Computed values

compound; space group; case; theory; result
strontium nickel arsenide SrNiAs; P-6m2, no. 187; -; r²SCAN; density of states at the Fermi energy 0.62 per eV per atom
aluminum vanadium oxide AlVO4; I-4, no. 82; p-type transport; HSE06 with spin–orbit coupling; "thermopower S with 1e+18 carriers/cm³ at 300 K 774 μV K⁻¹; thermopower S with 1e+19 carriers/cm³ at 300 K 576 μV K⁻¹; thermopower S with 1e+20 carriers/cm³ at 300 K 377 μV K⁻¹; thermopower S with 1e+21 carriers/cm³ at 300 K 179 μV K⁻¹"
YFe4Sb12; Im-3; -; r²SCAN; "shortest Fe–Sb distance 2.56 Å; shortest Y–Sb distance 3.40 Å"
europium ruthenium silicide EuRu2Si2; I4/mmm, no. 139; (101) surface, terminated by a half layer of Eu over Ru; r²SCAN; E_surf 2.12 J m⁻²
sodium gallium hafnium telluride NaGaHfTe4; Cm, no. 8; -; r²SCAN; E_form -0.74 eV/atom
Ni9Ga2Sn; P4/mmm; -; r²SCAN; "Ni 3d partial density of states at the Fermi level per eV per Ni atom 0.66; Ga 4s partial density of states at the Fermi level per eV per Ga atom 0.094; Ga 4p partial density of states at the Fermi level per eV per Ga atom 0.14; Sn 5s partial density of states at the Fermi level per eV per Sn atom 0.10; Sn 5p partial density of states at the Fermi level per eV per Sn atom 0.16"
Zr2AlSi; P21/m; -; r²SCAN; density of states at the Fermi energy 0.46 per eV per atom
Y6Fe2In intermetallic; Immm, no. 71; -; r²SCAN; density of states at the Fermi energy 0.75 per eV per atom